With optPBE-vdW, we obtain for a Mg atom occupying a Si lattice site (Mg_Si) in cubic trivanadium silicide (substituted fraction x = 1/8) a density of states within about 0.4 eV of the Fermi level of 1.289 states/eV per atom.